{"compound": "Cd5S3SeTe2Zn", "space_group": "Cm", "method": "PET-MAD-S 1.6+D3(BJ) (machine-learned potential)", "conventional cell volume [Å³]": 658.0, "number of formula units Z": 2, "volume per atom [Å³]": 27.42}
{"compound": "HO2Rh", "space_group": "P2_12_12_1", "method": "r²SCAN+rVV10", "conventional cell volume [Å³]": 129.9, "number of formula units Z": 4}
{"compound": "GaSb3Sr3", "space_group": "P2_1/c", "method": "r²SCAN+rVV10", "conventional cell volume [Å³]": 1881, "number of formula units Z": 8, "volume per atom [Å³]": 33.59}
{"compound": "GeNiSiTi", "space_group": "Pmn2_1", "method": "DFT (PBE)", "conventional cell volume (Z = 2) [Å³]": 111.7}
{"compound": "B2HMoTeTi4", "space_group": "I4/mcm", "method": "r2SCAN meta-GGA", "conventional cell volume [Å³]": 452.5, "number of atoms in the cell": 36}
{"compound": "CdN4Zr3", "space_group": "I4/mmm", "method": "HSE06 hybrid DFT", "conventional cell volume (16 atoms) [Å³]": 195.2}
{"compound": "GeSb2Te4", "space_group": "I-4m2", "method": "MACE-MPA-0 (machine-learned potential)", "conventional cell volume (Z = 2) [Å³]": 449.2, "volume per atom [Å³]": 32.09}
{"compound": "BiSe3Si", "space_group": "P-31m", "method": "rVV10", "conventional cell volume (10 atoms) [Å³]": 282.9}
{"compound": "Ra2SrHf2O7", "space_group": "I4/mmm", "method": "DFT (PBEsol)", "conventional cell volume [Å³]": 378.9, "number of atoms in the cell": 24}
{"compound": "CuGe2P3", "space_group": "Imm2", "method": "PET-MAD-S 1.6 (machine-learned potential)", "conventional cell volume [Å³]": 230.9, "number of formula units Z": 2}
{"compound": "NbPtSi", "space_group": "F-43m", "method": "DFT (PBE)", "conventional cell volume [Å³]": 217.9, "number of atoms in the cell": 12}
{"compound": "BaCd2S3", "space_group": "Cmmm", "method": "DFT (PBEsol)", "conventional cell volume [Å³]": 324.3, "number of atoms in the cell": 12}